Computed values

CsPtO3 (space group P63/mmc) by hybrid DFT (HSE06) => calculated direct band gap 1.09 eV
Ca2 F8 Pb1 (space group No. 12) by hybrid DFT (HSE06) => calculated direct band gap 4.78 eV, calculated SOC-corrected band gap 4.80 eV, calculated minimum direct band gap with spin-orbit coupling 4.80 eV
Pd3 Rb2 S4 (space group No. 69) by hybrid DFT (HSE06) => calculated direct band gap 2.33 eV, calculated SOC-corrected band gap 2.20 eV
RbBe2AlF8 (space group R-3m) by hybrid DFT (HSE06) => calculated direct band gap 9.18 eV, calculated SOC-corrected band gap 9.04 eV
F1 N1 Ti1 (space group No. 59) by hybrid DFT (HSE06) => calculated direct band gap 1.71 eV, calculated SOC-corrected band gap 1.71 eV
ordered In₀.₈Ga₀.₂Br (space group No. 87) by hybrid DFT (HSE06) => calculated direct band gap 1.87 eV, calculated SOC-corrected band gap 1.84 eV
Ba1 S5 Sr1 Y2 (space group No. 11) by DFT (r2SCAN) => calculated direct band gap 1.91 eV
In2 K1 Se4 Tl1 (space group No. 97) by hybrid DFT (HSE06) => calculated direct band gap 2.92 eV
Ce1 Mg1 Na2 Te4 (space group No. 10) by r²SCAN+rVV10 => calculated direct band gap 0.66 eV, calculated SOC-corrected band gap 0.48 eV
Cl6 K1 Li2 V1 (space group No. 148) by hybrid DFT (HSE06) => calculated direct band gap 3.08 eV
NaCaPuBr6 (space group P-31c) by hybrid DFT (HSE06) => calculated direct band gap 3.50 eV
C₉H₁₁ClN₄ (space group No. 2) by hybrid DFT (HSE06) => calculated direct band gap 4.00 eV, calculated SOC-corrected band gap 3.99 eV
FrSH (space group I4/m) by r²SCAN+rVV10 => calculated direct band gap 3.82 eV, calculated SOC-corrected band gap 3.75 eV, calculated minimum direct band gap with spin-orbit coupling 3.75 eV
F6 K2 Tl1 Y1 (space group No. 146) by hybrid DFT (HSE06) => calculated direct band gap 6.29 eV, calculated SOC-corrected band gap 6.02 eV, calculated minimum direct band gap with spin-orbit coupling 6.03 eV
SnGeTe2 (space group R3m) by hybrid DFT (HSE06) => calculated direct band gap 0.77 eV
half-Heusler HfCoBi by GW (G0W0 from r²SCAN) => calculated direct band gap 1.85 eV, Z(VBM) 0.69, Z(CBM) 0.71, calculated SOC-corrected band gap 1.20 eV, calculated minimum direct band gap with spin-orbit coupling 1.79 eV